DFT results

Task: estimate the r²SCAN result for tetragonal SrSc2In3 (P4/mmm).
Answer: shear modulus of elasticity 25.4 GPa, modulus of elasticity in tension 65.6 GPa, Poisson's ratio 0.29, density ρ 5.66 g/cm^3, bulk modulus B 52.5 GPa and elastic anisotropy index Aᵁ 3.6

Q: What does r2SCAN+rVV10 give for tetragonal Li2BaP2 (I4/mmm)?
A: The shear modulus of elasticity is 44 GPa and the modulus of elasticity in tension is 102 GPa.

Q: What does r2SCAN+rVV10 give for orthorhombic Y4BiS2 (Cmcm)?
A: The shear modulus of elasticity is 40.4 GPa, the modulus of elasticity in tension is 104 GPa, the Poisson's ratio is 0.29, the density ρ is 5.97 g/cm^3, the bulk modulus B is 80.5 GPa and the elastic anisotropy index Aᵁ is 0.62.

Q: What does r²SCAN give for monoclinic Ca3Ga4Si2 (C2/m)?
A: The shear modulus of elasticity is 46.6 GPa, the modulus of elasticity in tension is 111 GPa, the Poisson's ratio is 0.19, the density ρ is 3.83 g/cm^3, the bulk modulus B is 55.6 GPa and the elastic anisotropy index Aᵁ is 0.57.

Task: estimate the r²SCAN result for Sr4Mg3F14 (P-62m).
Answer: shear modulus of elasticity 37.0 GPa, modulus of elasticity in tension 96.1 GPa, Poisson's ratio 0.30, density ρ 4.14 g/cm^3, bulk modulus B 79.2 GPa and elastic anisotropy index Aᵁ 0.08

Task: estimate the r²SCAN result for monoclinic La6C2NF3 (C2/m).
Answer: shear modulus of elasticity 44.0 GPa, modulus of elasticity in tension 112 GPa, Poisson's ratio 0.27, density ρ 6.70 g/cm^3, bulk modulus B 81.5 GPa and elastic anisotropy index Aᵁ 0.62

Q: What does r²SCAN give for tetragonal ZrNbC2 (P4/mmm)?
A: The shear modulus of elasticity is 197 GPa and the modulus of elasticity in tension is 475 GPa.
Experiment gives Zr0.5Nb0.5C (alloy, Fm-3m) a Young's modulus of 451 GPa (before irradiation).

Task: estimate the r²SCAN result for CaRu4Sb12 (Im-3).
Answer: shear modulus of elasticity 46.6 GPa, modulus of elasticity in tension 121 GPa, Poisson's ratio 0.30, density ρ 7.77 g/cm^3, bulk modulus B 101 GPa and elastic anisotropy index Aᵁ 0.39